First-principles data

non-crystalline Se₀.₉₁Ge₀.₀₉ by r²SCAN+rVV10 (remark: a learned potential made the glass; this method failed its lab check; its conductivities tend to be low) => Allen-Feldman thermal conductivity (600 K) 0.129 W/(m K)